{"compound": "Ti4N5", "space_group": "I4/m, tetragonal", "method": "r²SCAN", "elongation of the equilibrium shape": 1.02, "flatness of the equilibrium shape": 1, "share of the equilibrium shape on its main form of face [%]": 52, "mean surface energy of the equilibrium shape [J/m²]": 1.33, "formation energy of a 5 nm particle [eV per atom]": -1.606, "sphericity of the equilibrium shape": 0.85}
{"compound": "cubic ScB12", "method": "r²SCAN", "remark": "with most of the surface rearranged", "elongation of the equilibrium shape": 1, "flatness of the equilibrium shape": 1, "mean surface energy of the equilibrium shape [J/m²]": 2.64, "formation energy of a 5 nm particle [eV per atom]": -0.067, "sphericity of the equilibrium shape": 0.97}